crystal	symmetry	functional	net moment per formula unit [μB]
hexagonal LaCuPb	P6_3/mmc	DFT (r2SCAN)	0.00